* Ta2Al intermetallic (No. 63): HSE06 cell volume V (Z = 4) 206.6 Å³, volume per atom 17.21 Å³
* ScNiGa4 (Cmcm): r2SCAN cell volume V (24 atoms) 378.5 Å³
* HgBi3 (I4/mmm): PBE cell volume V 243.3 Å³, number of formula units Z 2
* 4H-BaMnO3 (P63/mmc): PET-OMat-S (machine-learned potential) (remark: not the ground state) cell volume V 267.6 Å³, number of atoms in the cell 20, volume per atom 13.38 Å³
* La4Ir intermetallic (No. 141): r2SCAN cell volume V 705.2 Å³, number of formula units Z 4, volume per atom 35.26 Å³
* sodium bismuth plutonium selenide Na3BiPu2Se6 (No. 12): r2SCAN+rVV10 cell volume V (Z = 2) 634.1 Å³
* SrRh4Si3 (P4/mmm): r2SCAN cell volume V (8 atoms) 132.9 Å³
* SrB2O3F2 (No. 150): HSE06 cell volume V (8 atoms) 78.40 Å³
* baria (BaO) (No. 216): AFQMC cell volume V 207.4 Å³, number of atoms in the cell 8, volume per atom 25.93 Å³
* barium zinc germanide BaZnGe (No. 129): PBEsol cell volume V 152.7 Å³, number of atoms in the cell 6, volume per atom 25.45 Å³
* Ta10CoCu intermetallic (No. 12): r2SCAN cell volume V (Z = 2) 407.4 Å³
* ruthenium iridium silicide Ru2IrSi3 (No. 123): r2SCAN-L cell volume V 77.36 Å³, number of atoms in the cell 6
* 4H-Ge (P63/mmc): Tersoff (force field) cell volume V 181.0 Å³, number of atoms in the cell 8
* BaSrOTe (No. 123): MACE-MPA-0+D3(BJ) (machine-learned potential) cell volume V (4 atoms) 123.6 Å³
* LaFe5P3 (P4mm): r2SCAN cell volume V 127.8 Å³, number of atoms in the cell 9, volume per atom 14.20 Å³
* tungsten molybdenum telluride WMo3Te8 (No. 6): PBE+D3(BJ) cell volume V 292.3 Å³, number of formula units Z 1, volume per atom 24.36 Å³